First-principles data

[r²SCAN+rVV10] Sr2GaSiP (space group P21/m), at 300 K: 50% thermal conductivity accumulation frequency = 47 cm-1, 90% thermal conductivity accumulation frequency = 115 cm-1
[r²SCAN] HgAgGe2O6 (space group C2/c): principal EFG component V_zz at the Ag site = 9.32 ×10²¹ V/m², principal EFG component V_zz at the Ge site = -6.06 ×10²¹ V/m², η of the EFG at Ge = 0.45, abs(C_Q) for Ge = 28.7 MHz, frequency of the uppermost Ge NQR line = 4.70 MHz
[r²SCAN+rVV10] PtBr2 (space group R-3m): volume per atom = 27.0 Å³ per atom
[r²SCAN+rVV10] Sc2Si2O7 (110) (thortveitite structure) covered by Cu (111) (remark: this method failed a lab check: a work of adhesion's change between two substrates): separation work = 0.74 J/m2, work of adhesion W_ad (at most 2γ_metal) = 0.74 J/m2, wetting angle = 127 deg
[r²SCAN] Ba6Ag5Sn (space group Immm): minimum barium–silver bond distance d_min = 3.54 Å, minimum barium–tin bond distance d_min = 3.57 Å
[GGA-PBEsol] Y5Ag intermetallic (space group P4/mmm), (1 0 1) slab, 13.6 Å film: E_vac − E_F = 3.06 eV
[r²SCAN] CaYAuSe3 (space group Pnma): ΔE_hull = 68 meV/atom, atomization energy per atom = 4.51 eV/atom, density ρ = 6.32 g cm⁻³, formation energy per atom including spin-orbit coupling = -1.642 eV/atom
[HISS] WTaCSe2 (space group P3m1): computed E_g = 0.00 eV
[r²SCAN] Ag8SeS2 (space group C2/m): wavelength of the dip in R(λ) = 390 nm, minimum reflectance of the dip = 32 %
[LDA] Sb2GaN2As (space group P3m1): lowest zone-center optical phonon frequency (negative if imaginary) = 69.25 cm-1
[r²SCAN] praseodymium ruthenium boride (PrRu3B2) (space group P6/mmm): PDOS(E_F) of praseodymium 5d orbitals per eV per atom of Pr = 0.17, PDOS(E_F) of ruthenium 4d orbitals per eV per atom of Ru = 1.01, PDOS(E_F) of boron 2p orbitals per eV per atom of B = 0.15
[r²SCAN] Ce2UOs3 intermetallic (space group R-3m), 189Os Mössbauer spectrum: Os IS (vs. 189Ir source) = -1.39 mm/s
[GGA-PBEsol] TaAg2Cu3 intermetallic (space group P4mm): lowest zone-center optical phonon frequency (negative if imaginary) = 75.72 cm-1
[r²SCAN + SOC] TiGe2O6 (space group C2/c), holes: thermopower at 600 K for a doping level of 1e+18 cm⁻³ = 767 uV/K, thermopower at 600 K for a doping level of 1e+19 cm⁻³ = 569 uV/K, thermopower at 600 K for a doping level of 1e+20 cm⁻³ = 371 uV/K, thermopower at 600 K for a doping level of 1e+21 cm⁻³ = 179 uV/K
[r²SCAN] HfSiS (space group P4/nmm): magnetization M = 0.00 μB/atom
[r²SCAN+rVV10] In3SbTe2 (space group Immm): volume per atom = 28.8 Å³ per atom
[r²SCAN] copper vanadium oxide (CuV2O6) (space group P-1), (1 0 0) slab: surface formation energy = 0.54 J/m2
[r²SCAN] BaNiPtAl5 (space group Imm2): elastic constant C11 = 161 GPa, elastic constant C12 = 55.3 GPa, elastic constant C13 = 24.9 GPa, elastic constant C22 = 175 GPa, elastic constant C23 = 47.0 GPa, elastic constant C33 = 109 GPa
[HSE06] Si2Se (space group Cmcm), interstitial H (remark: further charges may be stable): transition level (+/-) above E_v = 0.39 eV, transition level (+/-) below E_c = 0.12 eV
[BEEF-vdW] (1 0 0) α-USi2 surface, 5.8 Å film: computed E_g = 0.00 eV
[r²SCAN] (01-12) zeta′-SnAu5 surface: surface formation energy = 0.64 J/m2
[r²SCAN+rVV10] Mo2TeSeS2 (space group P3m1) (remark: metallic, and in good metals electrons carry most of the heat): B/G = 1.52, longitudinal sound velocity = 3.96 km/s, shear-wave speed c_s = 2.34 km/s, average sound velocity = 2.59 km/s, Debye temperature (Θ_D) = 283 K, κ_L,min = 0.64 W m-1 K-1
[PBEsol+DMFT] copper chromium tin selenide (Cu2CrSnSe4) (space group I-42m): largest local d moment surviving at long times in the paramagnet = 4.388 μB, largest instantaneous d-shell magnetic moment = 4.466 μB
[r²SCAN+D3(BJ)-ATM] rubidium tantalum fluoride (RbTaF6) (space group Fm-3m), -1% uniaxial strain along [001] (remark: without LO-TO splitting): highest-frequency Γ mode without LO–TO splitting = 697 cm-1